Simulation summary

When orthorhombic Cr1 La1 Se3 in Pnma, No. 62 is calculated with r2SCAN, the unit cell volume (Z = 4) is 456.2 Å³.
When orthorhombic Fe1 Si1 Zr1 in Pnma, No. 62 is calculated with r²SCAN+rVV10, the volume of the unit cell is 183.5 Å³ and the number of atoms in the cell is 12.
When Cu2CdSiS4 in Pmn21 is calculated with HSE06, the unit cell volume (16 atoms) is 311.4 Å³.
When hexagonal tungsten silicide in P6_222, No. 180 is calculated with r2SCAN, the unit cell volume (Z = 3) is 120.2 Å³.
When triclinic Ir2 Pd2 S5 in P-1, No. 2 is calculated with r²SCAN+rVV10, the conventional cell volume (Z = 6) is 936.4 Å³.
When rhombohedral C7 Ge2 Nb6 Zr3 in R-3m, No. 166 is calculated with r2SCAN, the unit-cell volume (hexagonal axes, Z = 3) is 712.8 Å³.
We ran rVV10 on Al4Te2SeS in R3m and found that its volume of the unit cell (hexagonal axes) is 667.3 Å³ and its number of atoms in the cell is 24.
When Tl2NdTbS4 in P2/m is calculated with r²SCAN+rVV10, the conventional cell volume (Z = 1) is 214.2 Å³.
When RbCo2F7 in I41/amd is calculated with r²SCAN+U, the volume of the conventional unit cell (40 atoms) is 554.4 Å³.
When wurtzite gallium(III) antimonide in P6_3mc, No. 186 is calculated with PET-OMAD-S (machine-learned potential), the volume of the unit cell (Z = 2) is 114.0 Å³.
We ran rev-vdW-DF2 on TiN (titanium(III) nitride) and found that its conventional cell volume is 75.73 Å³ and its number of formula units Z is 4.
When monoclinic Br4 K1 O1 Os1 in C2/m, No. 12 is calculated with r²SCAN+D3(BJ), the unit cell volume is 358.0 Å³, the number of atoms in the cell is 14 and the volume per atom is 25.57 Å³.
We ran PBEsol+D3 on O2BrF in Cc and found that its unit cell volume (16 atoms) is 234.2 Å³.
We ran r²SCAN+rVV10 on orthorhombic ordered Hg0.5Cd0.5S in Pna2_1, No. 33 and found that its volume of the conventional unit cell (16 atoms) is 405.1 Å³.
We ran r2SCAN on monoclinic Hf3 Pd4 Si4 W1 in Pm, No. 6 and found that its unit-cell volume (12 atoms) is 186.1 Å³ and its volume per atom is 15.51 Å³.
We ran PBEsol on Na4LiI5 in Immm and found that its unit cell volume is 628.4 Å³ and its number of atoms in the cell is 20.